DFT results

With r2SCAN, we obtain for Ba3Mg7Ag4 in C2/m a plasma frequency of 3.65 eV, a √⟨v_F²⟩ of 4.51 ×10⁵ m/s, a ρ0λ product of 18.5 ×10⁻¹⁶ Ω m², a minimum plasma energy ħω_p of 2.67 eV, a largest intraband plasma frequency of 4.57 eV and a ρλ product along the best axis of 12.7 ×10⁻¹⁶ Ω m².
Calculations on Pd4Cu2Zn in P1 with r2SCAN yield a plasma frequency of 3.88 eV, a √⟨v_F²⟩ of 4.70 ×10⁵ m/s, a ρ0λ product of 16.2 ×10⁻¹⁶ Ω m², a minimum plasma energy ħω_p of 3.64 eV, a largest intraband plasma frequency of 4.10 eV and a ρλ product along the best axis of 14.9 ×10⁻¹⁶ Ω m².
With r2SCAN, we obtain for Y2HfPt9 in P4/mmm a plasma frequency of 4.01 eV, a √⟨v_F²⟩ of 4.42 ×10⁵ m/s, a ρ0λ product of 16.0 ×10⁻¹⁶ Ω m², a minimum plasma energy ħω_p of 3.88 eV, a largest intraband plasma frequency of 4.07 eV and a ρλ product along the best axis of 15.0 ×10⁻¹⁶ Ω m².
Calculations on Sc4Pt in I4/m with r2SCAN yield a plasma frequency of 2.51 eV, a √⟨v_F²⟩ of 3.16 ×10⁵ m/s, a ρ0λ product of 26.9 ×10⁻¹⁶ Ω m², a minimum plasma energy ħω_p of 1.57 eV, a largest intraband plasma frequency of 3.75 eV and a ρλ product along the best axis of 13.8 ×10⁻¹⁶ Ω m².
With r2SCAN, we obtain for La2Ir4CuSi3 in P-4m2 a plasma frequency of 3.26 eV, a √⟨v_F²⟩ of 3.69 ×10⁵ m/s, a ρ0λ product of 18.6 ×10⁻¹⁶ Ω m², a minimum plasma energy ħω_p of 2.02 eV, a largest intraband plasma frequency of 3.72 eV and a ρλ product along the best axis of 14.8 ×10⁻¹⁶ Ω m².
Calculations on Lu3Ni2Ge3 in Cmcm with r2SCAN yield a plasma frequency of 2.76 eV, a √⟨v_F²⟩ of 4.19 ×10⁵ m/s, a ρ0λ product of 29.2 ×10⁻¹⁶ Ω m², a minimum plasma energy ħω_p of 2.20 eV, a largest intraband plasma frequency of 3.35 eV and a ρλ product along the best axis of 21.1 ×10⁻¹⁶ Ω m².
Calculations on Sr2PdAgIn4 in Amm2 with r2SCAN yield a plasma frequency of 4.20 eV, a √⟨v_F²⟩ of 6.61 ×10⁵ m/s, a ρ0λ product of 19.8 ×10⁻¹⁶ Ω m², a minimum plasma energy ħω_p of 3.93 eV, a largest intraband plasma frequency of 4.41 eV and a ρλ product along the best axis of 17.8 ×10⁻¹⁶ Ω m².
With r2SCAN, we obtain for Ca2Pt2Zn3Ga in Cm a plasma frequency of 4.44 eV, a √⟨v_F²⟩ of 5.76 ×10⁵ m/s, a ρ0λ product of 16.0 ×10⁻¹⁶ Ω m², a minimum plasma energy ħω_p of 2.51 eV, a largest intraband plasma frequency of 5.19 eV and a ρλ product along the best axis of 10.8 ×10⁻¹⁶ Ω m².
Calculations on K3Os2P3 in P21/m with r2SCAN yield a plasma frequency of 1.58 eV, a √⟨v_F²⟩ of 1.86 ×10⁵ m/s, a ρ0λ product of 41.5 ×10⁻¹⁶ Ω m², a minimum plasma energy ħω_p of 0.44 eV, a largest intraband plasma frequency of 2.40 eV and a ρλ product along the best axis of 20.1 ×10⁻¹⁶ Ω m².
With r2SCAN, we obtain for Hf2Ti4In3 in C2/m a plasma frequency of 1.68 eV, a √⟨v_F²⟩ of 2.19 ×10⁵ m/s, a ρ0λ product of 42.4 ×10⁻¹⁶ Ω m², a minimum plasma energy ħω_p of 1.35 eV, a largest intraband plasma frequency of 2.02 eV and a ρλ product along the best axis of 33.0 ×10⁻¹⁶ Ω m².
Calculations on PdAuGa2 in P21/m with r2SCAN yield a plasma frequency of 6.21 eV, a √⟨v_F²⟩ of 9.18 ×10⁵ m/s, a ρ0λ product of 12.2 ×10⁻¹⁶ Ω m², a minimum plasma energy ħω_p of 5.91 eV, a largest intraband plasma frequency of 6.67 eV and a ρλ product along the best axis of 11.1 ×10⁻¹⁶ Ω m².
Calculations on LaZn4Ga3 in P4/mmm with r2SCAN yield a plasma frequency of 5.40 eV, a √⟨v_F²⟩ of 9.36 ×10⁵ m/s, a ρ0λ product of 16.5 ×10⁻¹⁶ Ω m², a minimum plasma energy ħω_p of 4.21 eV, a largest intraband plasma frequency of 5.91 eV and a ρλ product along the best axis of 14.2 ×10⁻¹⁶ Ω m².
With r2SCAN, we obtain for Zr2Ru5GeB2 in P4/mbm a plasma frequency of 3.33 eV, a √⟨v_F²⟩ of 4.16 ×10⁵ m/s, a ρ0λ product of 20.2 ×10⁻¹⁶ Ω m², a minimum plasma energy ħω_p of 2.23 eV, a largest intraband plasma frequency of 4.83 eV and a ρλ product along the best axis of 10.9 ×10⁻¹⁶ Ω m².
With r2SCAN, we obtain for Ti2PtSi2 in C2/m a plasma frequency of 2.46 eV, a √⟨v_F²⟩ of 2.45 ×10⁵ m/s, a ρ0λ product of 21.8 ×10⁻¹⁶ Ω m², a minimum plasma energy ħω_p of 2.24 eV, a largest intraband plasma frequency of 2.64 eV and a ρλ product along the best axis of 19.1 ×10⁻¹⁶ Ω m².
With r2SCAN, we obtain for Ta5Nb6Au in Immm a plasma frequency of 4.94 eV, a √⟨v_F²⟩ of 4.29 ×10⁵ m/s, a ρ0λ product of 9.48 ×10⁻¹⁶ Ω m², a minimum plasma energy ħω_p of 4.26 eV, a largest intraband plasma frequency of 5.87 eV and a ρλ product along the best axis of 7.18 ×10⁻¹⁶ Ω m².
With r2SCAN, we obtain for K2YHfS4 in P2/m a plasma frequency of 2.71 eV, a √⟨v_F²⟩ of 4.64 ×10⁵ m/s, a ρ0λ product of 32.3 ×10⁻¹⁶ Ω m², a minimum plasma energy ħω_p of 1.32 eV, a largest intraband plasma frequency of 3.53 eV and a ρλ product along the best axis of 20.2 ×10⁻¹⁶ Ω m².
Calculations on ThSbTe in P4/nmm with r²SCAN+rVV10 yield a plasma frequency of 4.20 eV, a √⟨v_F²⟩ of 7.02 ×10⁵ m/s, a ρ0λ product of 22.0 ×10⁻¹⁶ Ω m², a minimum plasma energy ħω_p of 1.03 eV, a largest intraband plasma frequency of 5.09 eV and a ρλ product along the best axis of 15.4 ×10⁻¹⁶ Ω m².
Calculations on Ca3In2Ge3 in Cmcm with r2SCAN yield a plasma frequency of 1.85 eV, a √⟨v_F²⟩ of 3.49 ×10⁵ m/s, a ρ0λ product of 55.8 ×10⁻¹⁶ Ω m², a minimum plasma energy ħω_p of 1.62 eV, a largest intraband plasma frequency of 2.13 eV and a ρλ product along the best axis of 45.2 ×10⁻¹⁶ Ω m².
With r2SCAN, we obtain for Sc2Mg2CuAgAu2 in P-4m2 a plasma frequency of 5.54 eV, a √⟨v_F²⟩ of 6.32 ×10⁵ m/s, a ρ0λ product of 10.6 ×10⁻¹⁶ Ω m², a minimum plasma energy ħω_p of 5.47 eV, a largest intraband plasma frequency of 5.57 eV and a ρλ product along the best axis of 10.4 ×10⁻¹⁶ Ω m².
With r²SCAN+U+rVV10, we obtain for Rb2NaMnBr6 in Fm-3m a plasma frequency of 0.87 eV, a √⟨v_F²⟩ of 1.31 ×10⁵ m/s, a ρ0λ product of 109 ×10⁻¹⁶ Ω m² and a current spin polarization of 100 %.
Calculations on SrCoGe2 in Cmcm with r2SCAN yield a plasma frequency of 3.33 eV, a √⟨v_F²⟩ of 4.17 ×10⁵ m/s, a ρ0λ product of 20.0 ×10⁻¹⁶ Ω m², a minimum plasma energy ħω_p of 1.76 eV, a largest intraband plasma frequency of 4.50 eV and a ρλ product along the best axis of 11.5 ×10⁻¹⁶ Ω m².
With r2SCAN, we obtain for YPdSi3 in I4mm a plasma frequency of 5.22 eV, a √⟨v_F²⟩ of 7.75 ×10⁵ m/s, a ρ0λ product of 15.4 ×10⁻¹⁶ Ω m², a minimum plasma energy ħω_p of 3.40 eV, a largest intraband plasma frequency of 5.92 eV and a ρλ product along the best axis of 12.5 ×10⁻¹⁶ Ω m².
With r2SCAN, we obtain for Ti8Mo2Os in C2/m a plasma frequency of 2.87 eV, a √⟨v_F²⟩ of 2.30 ×10⁵ m/s, a ρ0λ product of 15.5 ×10⁻¹⁶ Ω m², a minimum plasma energy ħω_p of 2.77 eV, a largest intraband plasma frequency of 2.93 eV and a ρλ product along the best axis of 14.2 ×10⁻¹⁶ Ω m².
Calculations on Co3Al in Fm-3m with r2SCAN yield a plasma frequency of 6.87 eV, a √⟨v_F²⟩ of 5.41 ×10⁵ m/s, a ρ0λ product of 8.22 ×10⁻¹⁶ Ω m² and a current spin polarization of 83 %.